At the r2SCAN+SOC level, a neutral Va_In center (site 2 of 3) in Al2 As2 In3 N3 (Cm, monoclinic) (periodic cell with 30 atoms) shows a density of states within about 0.4 eV of the Fermi level of 0.282 states/eV per atom. According to r2SCAN+rVV10 with HSE06 band edges, a Ni_Ga center in Ga2 In1 Sb3 (Cc, monoclinic) (4a (0.0, 0.42, -0.0), allowed μ_i giving the lowest defect ΔH_f) has a formation energy with Fermi level in mid gap of 1.31 eV. According to MGGAC, Hf2 Mn2 Si4 V1 Zr1 (Cm, monoclinic) (uniaxial strain ∥ [010]: +2.4%) has a calculated band gap of 0.00 eV. At the r2SCAN level, As2 C3 Ti5 (R-3m, rhombohedral) shows a nearest neighbours (Ti–C) of 2.12 Å and a nearest neighbours (Ti–As) of 2.62 Å. According to r2SCAN+rVV10, C19H16ClNO2 (P-1) has a nearest neighbours (C–H) of 1.08 Å, a nearest neighbours (C–O) of 1.22 Å, a nearest neighbours (C–N) of 1.31 Å, a nearest neighbours (C–C) of 1.37 Å and a nearest neighbours (C–Cl) of 1.74 Å. At the r2SCAN level, a H_i center in Co1 Ni3 Si8 (I4/mmm, tetragonal) shows a change of the cell's net moment with one H atom added of 0.00 μB. At the r2SCAN+rVV10 level, C6H6Cl3N3O2 (P21/c, monoclinic) shows an energy above hull of 223 meV/atom, a cohesive energy of 4.55 eV/atom and a density of 1.81 g/cm³. According to r2SCAN, Rh4Sn3Sb (Pm) has an interband ε2 (0.5 eV) of 15, an interband ε2 (0.75 eV) of 13, an interband ε2 (1 eV) of 18, an interband ε2 (1.25 eV) of 28, an interband ε2 (1.5 eV) of 23 and an interband ε2 (2 eV) of 19. According to r2SCAN, Al4 Si1 (I4/m, tetragonal) has a calculated band gap of 0.00 eV. According to r2SCAN+rVV10, C6H6AgBF4N4 (Pc) has an electrons per atom (filled shells, Ag 4d) of 9.8, a band centre from the valence band top (filled shells, Ag 4d) of -2.22 eV, an electrons per atom (filled shells, B 2p) of 0.8, a band centre from the valence band top (filled shells, B 2p) of -7.47 eV, an electrons per atom (filled shells, C 2p) of 2.8 and a band centre from the valence band top (filled shells, C 2p) of -5.61 eV. According to r2SCAN+rVV10, In2 Pd1 Rh1 Ti2 Zn2 (P-4m2, tetragonal) has a density of states within about 0.2 eV of the Fermi level of 0.301 states/eV per atom. According to r2SCAN+rVV10, Mo1 Re2 Te4 (P1, triclinic) has a volume of 25.2 Å³ per atom. According to HSE06, Ba2SnSbSe5 (Cmc21) has a calculated band gap of 0.00 eV. According to r2SCAN+U, Rb2CoMnCl6 (R-3m) has an energy above hull of 8 meV/atom and a density of 3.32 g/cm³. According to r2SCAN, Cs1 Na1 O3 Th1 (P21/m, monoclinic) has a nearest neighbours (Th–O) of 2.22 Å, a nearest neighbours (Na–O) of 2.30 Å and a nearest neighbours (Cs–O) of 2.92 Å. According to r2SCAN, barium orthotellurate (Fm-3m, cubic) has an energy above hull of 56 meV/atom, a cohesive energy of 4.98 eV/atom, a density of 6.12 g/cm³ and a formation energy with spin-orbit coupling of -2.434 eV/atom. According to r2SCAN, Al1 Fe1 Sc2 (P4/mmm, tetragonal) has a formation energy of -0.24 eV per atom. At the r2SCAN+D3(BJ) level, a neutral Va_Te center (site 2 of 3) in Hf1 Se3 Te3 Zr2 (P3m1, trigonal) (periodic cell with 36 atoms) shows a mean outward shift of the defect site's first shell of neighbours of 0.011 Å and a largest shift of a host atom of 0.028 Å. According to r2SCAN, Ba3 Ir1 O6 Y1 (R-3c, rhombohedral) (remark: without LO-TO splitting) has a highest zone-center phonon frequency of 552 cm⁻¹. At the PBEsol level, Ag1 S1 Tl1 (Pnma, orthorhombic) shows an elastic Debye temperature of 141.8 K. At the PBEsol level, Hg4 Se3 Sn1 Te2 (R3m, rhombohedral) shows a formation energy of -0.18 eV per atom. At the r2SCAN level, BaSrZn2F8 (I-4) (at 300 K) shows a lattice thermal conductivity (a) of 1.3 W/(m K), a lattice thermal conductivity (b) of 1.3 W/(m K) and a lattice thermal conductivity (c) of 1.1 W/(m K). At the r2SCAN+rVV10 level, S1 Sn5 Te4 (I4/mmm, tetragonal) shows an interband ε2 (3 eV) of 16 and an interband ε2 (5 eV) of 2.7. At the r2SCAN level, Au4 La1 Si2 (Cmmm, orthorhombic) shows a unscreened plasma energy of free electrons of 5.39 eV, a least unscreened plasma energy over polarisations of 5.22 eV, a lowest plasmon of 12.85 eV, a plasmonic quality −ε1/ε2 at 633 nm of 0.14, a sunlight absorbed by an opaque piece of 39 % and a daylight through a 10 nm film of 28 %. At the r2SCAN+U+rVV10 level, Li7CdMn6S7Br7 (P3) shows a bulk modulus of 39 GPa. At the phonons at Γ and the response to a field (r2SCAN+rVV10) level, Cd2 Se3 Zn1 (Cc, monoclinic) shows a static permittivity, as AMSET was given it of 9.8 and a polar phonon's effective energy of 27 meV. According to r2SCAN, Fe1 Pt1 Sc2 (P4/mmm, tetragonal) has a density of 8.25 g/cm³. At the r2SCAN+rVV10 level, the FeAl3Si2(110) (Pbcn)/CaCl2(110) (Pnnm) interface shows a shortest distance across of 2.32 Å and an interface dipole of 0.08 eV. At the PBEsol level, Cr1 Fe1 W2 (Fm-3m, cubic) shows a lowest optical phonon at the zone centre (negative if imaginary) of 161.5 cm⁻¹. At the r2SCAN level, the (130) surface of Cu1 N2 Ti4 (Cmcm, orthorhombic) shows a surface energy of 1.94 J/m². At the WC level, calcium trisulfide (Aea2, orthorhombic) shows a mean electron effective mass of 0.62 electron masses. According to r2SCAN, LaDy3S6 (P21/m) (at 300 K) has a cubic forces at classical thermal displacements percent of harmonic of 17, a four phonon percent of heat carrying phonons scattering of 4 and a tunnelling percent of conductivity of 6.